With r²SCAN, we obtain for MnAlGe (manganese aluminum germanide) in Cm a colour CIELAB (L*) of 78, a colour CIELAB (a*) of 1, a colour CIELAB (b*) of -2 and a colour CIELAB (C*) of 2.
Calculations on the zinc zirconium oxide Zn2ZrO4 in P4_122 with r²SCAN yield a formation energy of -2.45 eV per atom.
With r²SCAN, we obtain for CuAlGeSe4 in I-4 (at 300 K) a frequency below which heat is carried in 100 nm grains (50%) of 48 cm-1 and a frequency below which heat is carried in 100 nm grains (90%) of 83 cm-1.
Calculations on an Y-on-Sr substitution (YSr) in strontium copper oxide Sr4Cu2O7 in P2_1/c (position 4e, fractional coordinates 0.29, 0.22, 0.21, with the crystal's decomposition phases as atomic reservoirs) with r2SCAN with HSE06 band edges (remark: further charges may be stable) yield a formation energy with Fermi level in mid gap of 0.12 eV.
Calculations on the (001) surface plane of lanthanum copper oxide LaCu2O4 in I4_1/a (terminated by a half-occupied layer of Cu, with 2 O beneath) with r²SCAN yield an outer atoms move out from slab middle (Cu) of -0.65 Å.
Calculations on the yttrium titanium iron silicide Y2TiFeSi2 in P-4m2 with r²SCAN yield a formation energy of -0.66 eV per atom.
Calculations on O vacancy in LaVO4 in P21/c (site 4e at 0.39 0.22 0.12) with DD-RSH-CAM (remark: further charges may be stable) yield a transition level above valence band (+2/+1) of 3.39 eV, a transition level below conduction band (+2/+1) of 3.30 eV, a transition level above valence band (+1/0) of 6.14 eV and a transition level below conduction band (+1/0) of 0.54 eV.
With r2SCAN+rVV10, we obtain for the (10-13) surface plane of AlSiSe3 in P-31m (Se-terminated, with Se, a half-occupied layer of Si, Se, Al, Se and Se beneath, from the bulk band edges) a surface electron affinity of 3.98 eV.